Formula	System	Theory	Remark	Mixing enthalpy ΔH_mix with respect to Ga3TeSe2 and Ga3TeS2 in the same 2D structure [meV/atom]
Ga3TeSeS	two-dimensional crystal	LDA	doubtful: it includes the strain energy of another functional's geometry	0.599